Computed values

- Ga₃Sr₃SbSi₂O₁₄ in P321, substitutional Mg impurity at the Ga site (Mg_Ga), Δμ at the growth limit of lowest defect ΔHf: r²SCAN with HSE06 band edges (remark: further charges may be stable) formation energy in the 0 charge state with the Fermi level at the valence band maximum 1.49 eV, formation energy in the -1 charge state with the Fermi level at the valence band maximum 3.21 eV
- TiO(SO₄)·H₂O in P2₁2₁2₁: r2SCAN mean onsite force constant of the titanium atoms 406 N/m, mean onsite force constant of the hydrogen atoms 265 N/m, mean onsite force constant of the sulfur atoms 1216 N/m, mean onsite force constant of the oxygen atoms 386 N/m
- GaCoLa₃S₇ in P6₃: r2SCAN mean La Bader volume 20.7 Å³, mean Co Bader volume 10.9 Å³, mean Ga Bader volume 11.8 Å³, mean S Bader volume 27.0 Å³
- F-43m TiPtGe(100) on C2/m Ga2O3(100): r²SCAN+rVV10 with HSE06 band edges valence band offset (TiPtGe relative to Ga₂O₃) 3.47 eV, conduction band offset (TiPtGe relative to Ga₂O₃) 0.80 eV
- α-quartz GeO2 in P3121, Tb on Ge's site: r²SCAN with HSE06 band edges (remark: further charges may be stable; 4f levels left out) (2+/3+) level relative to the valence band maximum 1.02 eV, (2+/3+) level's depth below the conduction band minimum 4.45 eV, (-/0) level relative to the valence band maximum 2.41 eV, (-/0) level's depth below the conduction band minimum 3.06 eV
- tetragonal spinel Cr₂FeO₄: HSE06 optical dielectric constant 4.87, refractive index 2.21, birefringence 0.145, R (below Eg) 0.142, αel 9.96 Å³ per formula unit; vs experimental value: Cr2FeO4 (chromite, Fd-3m): refractive index = 2.12 (at 589 nm, synthetic end member)
- V₃O₅ in P-1: r²SCAN+U elastic tensor component C44 88.6 GPa, elastic tensor component C55 93.4 GPa, elastic tensor component C66 94.5 GPa, elastic tensor component C14 5.8 GPa, elastic tensor component C15 1.9 GPa, elastic tensor component C16 1.1 GPa
- U₂RbKO₆ in Fm-3m, uniaxial strain ε = +3% along [111]: HSE06 calculated bandgap 3.39 eV
- BaB₂S₄ in R-3c, (10-14) face, terminated by S over Ba: r²SCAN+rVV10 height of occupied surface states above the valence-band maximum (VBM) 0.47 eV, direction-averaged surface stress (tensile positive) 0.2 N/m
- CaSiP₂ in I-42d: r²SCAN shifted to the HSE06 gap ordinary-ray index of refraction at a wavelength of 589 nm 3.28, real part of the refractive index for E ∥ c at 589 nm 3.10
- C₁₀H₅F₄MnO₂ in P-1: r²SCAN + spin-orbit coupling VB spin splitting 0.00 meV, valence-band spin-splitting strength αv 0.00 eV Å, conduction-band spin splitting 0.00 meV, spin-splitting parameter α of the conduction band 0.00 eV Å
- Co₂BaGe in P6₃/mmc: HISS volume 23.5 Å³ per atom